| Crystal | Symmetry | System | Theory | Result |
|---|---|---|---|---|
| Ta2NbTiN4 | Pmm2, No. 25 | - | DFT-HSE06 | energy of formation -1.32 eV/atom |
| Cu2HgGeSe2S2 | Fmm2 | - | DFT-r2SCAN | bulk modulus 69 GPa |
| D024 ZrPt3 | P6_3/mmc, No. 194 | - | r2SCAN, intrinsic part, bands filled at 300 K | spin Hall conductivity in r2SCAN 52 ħ/e S/cm |
| P-phase Cu2MoS4 | - | point defect Cl_{S} | r2SCAN+rVV10 with HSE06 band edges | zero phonon line (hole capture at charge 0) 1.02 eV; relaxation energy (hole capture at charge 0) 0.12 eV; mean phonon energy (hole capture at charge 0) 34 meV; emission peak if radiative (hole capture at charge 0) 0.90 eV; emission width at 300 K (hole capture at charge 0) 0.20 eV |